First-principles data

Within PBEsol, cubic SrTiO3 is found to have a cell volume V (5 atoms) of 59.00 Å³ and a volume per atom of 11.80 Å³.
Al3Rh3NiPd2Zn3 (space group Imm2) was studied in r2SCAN, where its unit cell volume (24 atoms) equals 317.4 Å³.
CuAlSeS (space group Cc) was studied in r2SCAN, where its volume of the unit cell equals 317.8 Å³, its number of atoms in the cell equals 16 and its volume per atom equals 19.86 Å³.
Within r2SCAN, L12 Ni3Sn is found to have a volume of the conventional unit cell (4 atoms) of 50.30 Å³.